We ran PET-OMAD-S (machine-learned potential) on orthorhombic BiSnHgAs (I2_12_12_1) and found that its unit cell volume (Z = 4) is 516.0 Å³.